DFT results

We ran r²SCAN on amorphous Ge34Se51Te15 (remark: a learned potential made the glass) and found that its static dielectric constant is 13.399.

We ran r²SCAN on a-Si0.63Al0.37OxNy (N/(N+O) = 0.17) (remark: a learned potential made the glass) and found that its static dielectric constant is 5.943.

We ran r²SCAN on a-In0.53Sn0.32Al0.15O1.66 (remark: a learned potential made the glass) and found that its static dielectric constant is 14.409.

We ran r²SCAN on a-Ta0.78Nb0.12Hf0.1O2.45 (remark: a learned potential made the glass) and found that its static dielectric constant is 17.625.

We ran r²SCAN on amorphous Si54N46 at 2.385 g/cm³ (remark: a learned potential made the glass) and found that its static dielectric constant is 9.499.

When a-As26Ge36Te38 is calculated with r²SCAN (remark: a learned potential made the glass), the static dielectric constant is 25.116.

When a-Si0.73La0.27OxNy (N/(N+O) = 0.73) is calculated with r²SCAN (remark: a learned potential made the glass), the static dielectric constant is 13.291.

We ran r²SCAN on a-Si0.29B0.27Al0.25Ge0.19O1.74 (remark: a learned potential made the glass) and found that its static dielectric constant is 5.216.